1. Ga2 O2 Zn1 [P2_1/c, no. 14]: r²SCAN formation energy with respect to competing phases 39 meV per atom, cohesion energy 3.94 eV per atom
2. HfZrN2 [R-3m]: r²SCAN (remark: with spin-orbit coupling) formation energy with respect to competing phases 51 meV per atom
3. As2TeSe2 [R-3m]: r2SCAN+D4 formation energy with respect to competing phases 131 meV per atom, density of states at the Fermi level 0.02 per eV per atom
4. La1 Si1 Zn3 [I4mm, no. 107]: r²SCAN formation energy with respect to competing phases -4 meV per atom, density of states at the Fermi level 0.27 per eV per atom
5. Cl1 Cu1 Hg1 P1 [C2/m, no. 12]: r2SCAN+rVV10 formation energy with respect to competing phases 54 meV per atom
6. S8 V6 Y1 [P2/m, no. 10]: r²SCAN formation energy with respect to competing phases 43 meV per atom
7. rock-salt SnSb [Fm-3m]: r²SCAN (remark: with spin-orbit coupling) formation energy with respect to competing phases 41 meV per atom
8. Ag1 Nb1 S4 Si1 [Amm2, no. 38]: r2SCAN+rVV10 formation energy with respect to competing phases 135 meV per atom, cohesion energy 4.60 eV per atom, density of states at the Fermi level 0.24 per eV per atom
9. Ga2 N4 Sn1 Zn1 [I-42m, no. 121]: HSE06 (remark: with spin-orbit coupling) formation energy with respect to competing phases 41 meV per atom
10. Cu1 O6 Ru2 [Pbcn, no. 60]: r2SCAN+U formation energy with respect to competing phases 9 meV per atom
11. Ag2Au3Sc5O10 [C2/m]: r²SCAN formation energy with respect to competing phases 5 meV per atom
12. Bi4 Sb2 Te3 [P-3m1, no. 164]: r2SCAN+D4 (remark: with spin-orbit coupling) formation energy with respect to competing phases 76 meV per atom
13. Ac1 Bi12 O36 Sc11 [P1, no. 1]: r²SCAN (remark: with spin-orbit coupling) formation energy with respect to competing phases 41 meV per atom
14. Sc4 Se5 [P-1, no. 2]: r2SCAN+rVV10 formation energy with respect to competing phases -3 meV per atom, cohesion energy 5.35 eV per atom, density of states at the Fermi level 0.36 per eV per atom
15. Be31 La2 Si2 [P-3, no. 147]: r²SCAN formation energy with respect to competing phases 42 meV per atom, density of states at the Fermi level 0.16 per eV per atom
16. L21 Au2ZrIn: r²SCAN (remark: with spin-orbit coupling) formation energy with respect to competing phases 39 meV per atom